Computed values

W₅₀Si₁₁N₃₉ glass (at.%) was studied in r2SCAN (remark: a learned potential made the glass; not converged), where its Seebeck coefficient at 300 K equals 0.8 μV K⁻¹. Mo₅₈Cu₂₃Zr₁₉ glass (at.%) was studied in r2SCAN (remark: a learned potential made the glass; not converged), where its Seebeck coefficient at 300 K equals 2.9 μV K⁻¹.